{"formula": "SrNdIO6", "sg": "P-31c", "xc": "r²SCAN", "remark": "4f levels left out", "formation energy relative to the convex hull [meV atom⁻¹]": 64, "crystallographic density Dx [g/cc]": 5.34, "ΔEf with SOC [eV/atom]": -1.987}
{"formula": "CsGaH2", "sg": "Pnma", "xc": "r²SCAN", "formation energy relative to the convex hull [meV atom⁻¹]": 0.0, "cohesive energy of the solid [eV/atom]": 2.37, "crystallographic density Dx [g/cc]": 3.80}
{"formula": "V2CoRhGe2", "sg": "Pm", "xc": "r²SCAN", "formation energy relative to the convex hull [meV atom⁻¹]": 38, "cohesive energy of the solid [eV/atom]": 4.96, "crystallographic density Dx [g/cc]": 7.66}
{"formula": "C8H4Cl12CuN6", "sg": "P-1", "xc": "r2SCAN+rVV10", "formation energy relative to the convex hull [meV atom⁻¹]": 197, "cohesive energy of the solid [eV/atom]": 4.00, "crystallographic density Dx [g/cc]": 2.11}
{"formula": "ordered BaTe0.5Se0.25S0.25", "sg": "P2/m", "xc": "r2SCAN+rVV10", "formation energy relative to the convex hull [meV atom⁻¹]": 24, "cohesive energy of the solid [eV/atom]": 4.70, "crystallographic density Dx [g/cc]": 4.93, "ΔEf with SOC [eV/atom]": -2.240}
{"formula": "RbW3Cl9", "sg": "P-3", "xc": "r2SCAN+U", "formation energy relative to the convex hull [meV atom⁻¹]": 142, "crystallographic density Dx [g/cc]": 4.67}
{"formula": "IrPTe", "sg": "P2_1/c", "xc": "r²SCAN", "formation energy relative to the convex hull [meV atom⁻¹]": 0.0, "cohesive energy of the solid [eV/atom]": 4.85, "crystallographic density Dx [g/cc]": 10.05, "ΔEf with SOC [eV/atom]": -0.574}
{"formula": "RbGe2VCl8", "sg": "P-1", "xc": "r2SCAN+U+rVV10", "formation energy relative to the convex hull [meV atom⁻¹]": 52, "crystallographic density Dx [g/cc]": 3.02}
{"formula": "Na3Ce3PaS8", "sg": "R-3m", "xc": "r2SCAN+rVV10", "formation energy relative to the convex hull [meV atom⁻¹]": 41, "cohesive energy of the solid [eV/atom]": 5.22, "crystallographic density Dx [g/cc]": 4.17, "ΔEf with SOC [eV/atom]": -2.021}
{"formula": "delafossite CuInO2", "sg": "R-3m", "xc": "r²SCAN", "formation energy relative to the convex hull [meV atom⁻¹]": 21, "cohesive energy of the solid [eV/atom]": 4.32, "crystallographic density Dx [g/cc]": 6.39}
{"formula": "henmilite (Ca2Cu[B(OH)4]2(OH)4)", "xc": "r²SCAN", "formation energy relative to the convex hull [meV atom⁻¹]": 7, "cohesive energy of the solid [eV/atom]": 4.50, "crystallographic density Dx [g/cc]": 2.52, "expt.": "density = 2.52 g/cm³ (henmilite, calculated from X-ray cell)"}
{"formula": "Cs2KNpO5", "sg": "Immm", "xc": "r²SCAN", "formation energy relative to the convex hull [meV atom⁻¹]": 29, "cohesive energy of the solid [eV/atom]": 4.68, "crystallographic density Dx [g/cc]": 5.45, "ΔEf with SOC [eV/atom]": -2.412}
{"formula": "Ni2In-type calcium hydride", "sg": "P6_3/mmc", "xc": "r²SCAN", "formation energy relative to the convex hull [meV atom⁻¹]": 61, "cohesive energy of the solid [eV/atom]": 2.86, "crystallographic density Dx [g/cc]": 2.10, "expt.": "CaH2 (Pnma): cohesive energy = 2.75 eV per atom, density = 1.9 g/cm³ (298 K)"}
{"formula": "Li2CaZnF6", "sg": "R3", "xc": "r²SCAN", "formation energy relative to the convex hull [meV atom⁻¹]": 50, "cohesive energy of the solid [eV/atom]": 4.47, "crystallographic density Dx [g/cc]": 3.50}
{"formula": "CsGa3", "sg": "I-4m2", "xc": "r²SCAN", "formation energy relative to the convex hull [meV atom⁻¹]": 0.0, "cohesive energy of the solid [eV/atom]": 2.53, "crystallographic density Dx [g/cc]": 5.46}
{"formula": "C9H14Br5Cu2N", "sg": "P-1", "xc": "r2SCAN+rVV10", "formation energy relative to the convex hull [meV atom⁻¹]": 123, "cohesive energy of the solid [eV/atom]": 4.13, "crystallographic density Dx [g/cc]": 2.75}